First-principles data

compound	space group	theory	result
Mo2WPt6Cu3	Cmmm	EAM (force field)	cell volume V 347.4 Å³; number of formula units Z 2; volume per atom 14.47 Å³
V3MoO6	Ia-3	r2SCAN+U	cell volume V 871.2 Å³; number of formula units Z 8; volume per atom 10.89 Å³
Cr3MnSn2	P4mm	DFT (PBEsol)	cell volume V 82.73 Å³; number of formula units Z 1
LiBa4W2N7	P2/c	r2SCAN meta-GGA	cell volume V (Z = 4) 1039 Å³
Mg6As	Pm	r2SCAN meta-GGA	cell volume V (70 atoms) 1569 Å³; volume per atom 22.41 Å³
YPtSb	F-43m	HSE06 hybrid DFT	cell volume V (Z = 4) 282.8 Å³
Al4B4N4As3P	P-6m2	PBE+D3(BJ)	cell volume V 235.9 Å³; number of formula units Z 1
InGa2AlO6	R3	SevenNet-0 (machine-learned potential)	cell volume V (hexagonal axes) 312.1 Å³; number of formula units Z 3